Calculated properties

When YSb$_{3}$S$_{6}$ (P2$_{1}$/m) is calculated with r2SCAN and r2SCAN+rVV10, the high-frequency dielectric constant ε$_{∞}$ is 8.96, the ε$_{0}$ − ε$_{∞}$ is 27.0, the RI is 2.99, the birefringence δ is 0.440, the sub-bandgap reflectance is 0.249 and the electronic polarisability is 42.3 Å³ per formula unit.